DFT results

With r2SCAN meta-GGA, we obtain for Sr3Hg2 (P4/mbm) a K_0 of 26 GPa. With PET-OMAD-S (machine-learned potential), we obtain for Sc4Zr2Al2SiC (I4/mmm) a K_0 of 87 GPa. Calculations on tetragonal PtRh₂LuB (P4/mmm) with DFT (PBEsol) yield a K_0 of 212 GPa. Calculations on hexagonal BiBa₃BO₃ (P6₃/mmc) with r²SCAN+rVV10 yield a K_0 of 49 GPa. Calculations on rhombohedral Rh₃MnY₂ (R-3m) with r2SCAN meta-GGA yield a K_0 of 133 GPa. With r2SCAN meta-GGA, we obtain for tetragonal Al₂GaPtSr (I4mm) a K_0 of 82 GPa. Calculations on orthorhombic Y₃Ge₄ (Cmcm) with r²SCAN+rVV10 yield a K_0 of 83 GPa. Calculations on Pr3Mn4Sn4 (Immm) with r2SCAN meta-GGA yield a K_0 of 69 GPa. Calculations on monoclinic AlGa₃N₂P₂ (Cm) with DFT (PBEsol) yield a K_0 of 118 GPa. With r2SCAN meta-GGA, we obtain for CsCl-type ReTi a K_0 of 241 GPa. Calculations on ScPt2Zn2Ga2 (R-3m) with r2SCAN meta-GGA yield a K_0 of 134 GPa. Calculations on triclinic GaIn₁₅Zn₄O₄N₁₆ (P1) with r²SCAN+rVV10 yield a K_0 of 139 GPa.